Computed values

Q: What does r2SCAN+rVV10 give for Mg2Cd2TeSe3 (C2)?
A: The vibrational entropy (50 K) is 55.2 J/(mol K), the vibrational entropy (100 K) is 128.0 J/(mol K), the vibrational entropy (200 K) is 237.6 J/(mol K), the vibrational entropy (298 K) is 311.2 J/(mol K), the vibrational entropy (600 K) is 446.4 J/(mol K) and the vibrational entropy (1000 K) is 547.2 J/(mol K).

Q: What does r2SCAN meta-GGA give for YMg4Rh2 (P42/mnm)?
A: The energy above hull is 88 meV/atom, the cohesive energy is 3.51 eV/atom, the states at Fermi level is 0.52 per eV per atom, the unenhanced Sommerfeld coefficient is 8.54 mJ/(mol K²) and the density is 4.74 g/cm³.

Task: estimate the r2SCAN meta-GGA result for half-Heusler ScPtSn.
Answer: lowest optical phonon at the zone centre (negative if imaginary) 135.2 cm⁻¹, mean linear thermal expansion coefficient at 300 K 9.129 10⁻⁶/K, mean Grüneisen parameter at 300 K 1.739, heat capacity at constant pressure at 300 K 74.28 J/(mol K) and entropy at 298.15 K 112.56 J/(mol K)

Task: estimate the PBEsol+DMFT result for L12 VPt3 (uniaxially strained by +2% along [111]).
Answer: electronic heat capacity coefficient γ 43.76 mJ/(mol K²)

Task: estimate the r2SCAN+rVV10 result for KCuSe3 (C2/c).
Answer: energy above hull 46 meV/atom, cohesive energy 3.16 eV/atom, states at Fermi level 0.20 per eV per atom, unenhanced Sommerfeld coefficient 2.40 mJ/(mol K²) and density 4.69 g/cm³

Q: What does r2SCAN meta-GGA give for CaSnO3 (Cmcm)?
A: The lowest optical phonon at the zone centre (negative if imaginary) is 90.29 cm⁻¹, the mean linear thermal expansion coefficient at 300 K is 8.467 10⁻⁶/K, the mean Grüneisen parameter at 300 K is 1.429, the heat capacity at constant pressure at 300 K is 98.65 J/(mol K) and the entropy at 298.15 K is 93.30 J/(mol K).
As measured, CaSnO3 (Pnma) has a standard entropy of 83.7 J/(mol K) (298 K).

Q: What does r2SCAN meta-GGA give for AgPt2S4 (Fd-3m)?
A: The energy above hull is 57 meV/atom, the cohesive energy is 4.06 eV/atom, the states at Fermi level is 0.63 per eV per atom, the unenhanced Sommerfeld coefficient is 10.43 mJ/(mol K²), the density is 7.69 g/cm³ and the formation energy with spin-orbit coupling is -0.340 eV/atom.

Task: estimate the PBEsol+DMFT result for Zr2VW3 (P4/mmm).
Answer: electronic heat capacity coefficient γ 20.622 mJ/(mol K²)

Task: estimate the PBEsol+DMFT result for V8NiPd (Cmmm).
Answer: electronic heat capacity coefficient γ 37.27 mJ/(mol K²)

Task: estimate the r2SCAN+rVV10 result for a-(SiO2)0.891(B2O3)0.036(ZnO)0.073 (remark: a learned potential made the glass; the cells have voids).
Answer: vibrational entropy at 300 K 1.76 k_B per atom and zero-point energy 104 meV/atom

Task: estimate the r2SCAN meta-GGA result for Pd4ZnAl3 (R-3m).
Answer: energy above hull 21 meV/atom, cohesive energy 4.40 eV/atom, states at Fermi level 0.33 per eV per atom, unenhanced Sommerfeld coefficient 6.16 mJ/(mol K²) and density 8.40 g/cm³

Task: estimate the r2SCAN meta-GGA result for MoPdPt (Pmmm).
Answer: energy above hull 8 meV/atom, cohesive energy 5.39 eV/atom, states at Fermi level 0.61 per eV per atom, unenhanced Sommerfeld coefficient 4.35 mJ/(mol K²), density 14.72 g/cm³ and formation energy with spin-orbit coupling -0.242 eV/atom

Q: What does r2SCAN meta-GGA give for Ca3MgRh8 (R3m)?
A: The energy above hull is 30 meV/atom, the cohesive energy is 4.68 eV/atom, the states at Fermi level is 1.06 per eV per atom, the unenhanced Sommerfeld coefficient is 30.1 mJ/(mol K²) and the density is 7.81 g/cm³.

Task: estimate the r2SCAN, harmonic result for Na7Sr8Mg9 (P-3m1).
Answer: ratio of the lowest phonon gap's upper edge to its lower (1 if there is no gap) by r2SCAN 1, zero-point energy by r2SCAN 21.2 meV per atom and vibrational entropy at 298 K by r2SCAN 1015 J/(mol K)

Task: estimate the r2SCAN+U result for Mg14CoFeO16 (P4/mmm).
Answer: isochoric heat capacity (50 K) 19 J/(mol K), isochoric heat capacity (100 K) 144 J/(mol K), isochoric heat capacity (200 K) 442 J/(mol K), isochoric heat capacity (298 K) 598 J/(mol K), isochoric heat capacity (600 K) 739 J/(mol K) and isochoric heat capacity (1000 K) 778 J/(mol K)

Task: estimate the r2SCAN+rVV10 result for a-(SiO2)0.895(Al2O3)0.105 (remark: a learned potential made the glass).
Answer: vibrational entropy at 300 K 1.71 k_B per atom and zero-point energy 103 meV/atom

Task: estimate the PBEsol+DMFT result for YMoO4 (C2/c).
Answer: electronic heat capacity coefficient γ 41.862 mJ/(mol K²)

Q: What does r2SCAN meta-GGA give for TaNb2Al2 (P4/mbm)?
A: The energy above hull is 11 meV/atom, the cohesive energy is 5.95 eV/atom, the states at Fermi level is 0.33 per eV per atom, the unenhanced Sommerfeld coefficient is 3.90 mJ/(mol K²), the density is 8.24 g/cm³ and the formation energy with spin-orbit coupling is -0.348 eV/atom.

Q: What does r2SCAN meta-GGA give for MgPdPt6 (P4/mmm)?
A: The energy above hull is 13 meV/atom, the cohesive energy is 5.32 eV/atom, the states at Fermi level is 1.04 per eV per atom, the unenhanced Sommerfeld coefficient is 19.68 mJ/(mol K²), the density is 17.82 g/cm³ and the formation energy with spin-orbit coupling is -0.318 eV/atom.

Task: estimate the PBEsol+DMFT result for HfV5 (Cmmm).
Answer: electronic heat capacity coefficient γ 37.308 mJ/(mol K²)

Q: What does r2SCAN+U, harmonic, at constant volume give for YNiWO6 (Pna21)?
A: The harmonic heat capacity at 298 K by r2SCAN+U is 168.3 J/(mol K).

Q: What does r2SCAN meta-GGA give for BaNi2S4 (P21/m)?
A: The vibrational entropy (50 K) is 19.6 J/(mol K), the vibrational entropy (100 K) is 61.6 J/(mol K), the vibrational entropy (200 K) is 140.0 J/(mol K), the vibrational entropy (298 K) is 198.1 J/(mol K), the vibrational entropy (600 K) is 312.9 J/(mol K) and the vibrational entropy (1000 K) is 400.4 J/(mol K).

Q: What does r2SCAN meta-GGA give for PdRh3Te6 (R3)?
A: The energy above hull is 63 meV/atom, the cohesive energy is 3.79 eV/atom, the states at Fermi level is 0.59 per eV per atom, the unenhanced Sommerfeld coefficient is 14.0 mJ/(mol K²), the density is 8.28 g/cm³ and the formation energy with spin-orbit coupling is -0.379 eV/atom.

Task: estimate the PBEsol+DMFT result for PtRuNi2Si2 (P4mm).
Answer: electronic heat capacity coefficient γ 9.582 mJ/(mol K²)

Q: What does r2SCAN meta-GGA give for Sb2O(SO4)2 (P41212)?
A: The isochoric heat capacity (50 K) is 60 J/(mol K), the isochoric heat capacity (100 K) is 114 J/(mol K), the isochoric heat capacity (200 K) is 177 J/(mol K), the isochoric heat capacity (298 K) is 218 J/(mol K), the isochoric heat capacity (600 K) is 282 J/(mol K) and the isochoric heat capacity (1000 K) is 307 J/(mol K).

Task: estimate the r2SCAN meta-GGA result for La4PdSi3 (Pmm2).
Answer: energy above hull 53 meV/atom, cohesive energy 5.01 eV/atom, states at Fermi level 0.62 per eV per atom, unenhanced Sommerfeld coefficient 11.76 mJ/(mol K²) and density 5.92 g/cm³

Task: estimate the r2SCAN+rVV10 result for Ag2MgSnSe4 (I-4).
Answer: vibrational entropy (50 K) 73.6 J/(mol K), vibrational entropy (100 K) 152.0 J/(mol K), vibrational entropy (200 K) 264.8 J/(mol K), vibrational entropy (298 K) 339.2 J/(mol K), vibrational entropy (600 K) 474.4 J/(mol K) and vibrational entropy (1000 K) 576.0 J/(mol K)

Q: What does r2SCAN meta-GGA give for Y2Ni4RuGa3 (P-4m2)?
A: The energy above hull is 49 meV/atom, the cohesive energy is 4.66 eV/atom, the states at Fermi level is 0.59 per eV per atom, the unenhanced Sommerfeld coefficient is 13.9 mJ/(mol K²) and the density is 7.62 g/cm³.

Task: estimate the r2SCAN meta-GGA result for La2RuIr3Sb4 (P-4m2).
Answer: energy above hull 23 meV/atom, cohesive energy 5.32 eV/atom, states at Fermi level 0.54 per eV per atom, unenhanced Sommerfeld coefficient 12.6 mJ/(mol K²), density 11 g/cm³ and formation energy with spin-orbit coupling -0.739 eV/atom

Task: estimate the r2SCAN meta-GGA result for CaPd2Pt (R-3m).
Answer: energy above hull 57 meV/atom, cohesive energy 4.62 eV/atom, states at Fermi level 0.71 per eV per atom, unenhanced Sommerfeld coefficient 6.72 mJ/(mol K²), density 10.17 g/cm³ and formation energy with spin-orbit coupling -0.612 eV/atom

Task: estimate the r2SCAN meta-GGA result for Zr5Co2Ga (I4/mcm).
Answer: energy above hull 95 meV/atom, cohesive energy 5.36 eV/atom, states at Fermi level 0.83 per eV per atom, unenhanced Sommerfeld coefficient 15.68 mJ/(mol K²) and density 7.09 g/cm³

Q: What does r2SCAN meta-GGA give for Th5Np3S8 (R-3m)?
A: The energy above hull is 4 meV/atom, the cohesive energy is 6.20 eV/atom, the states at Fermi level is 0.62 per eV per atom, the unenhanced Sommerfeld coefficient is 23.4 mJ/(mol K²), the density is 9.62 g/cm³ and the formation energy with spin-orbit coupling is -2.010 eV/atom.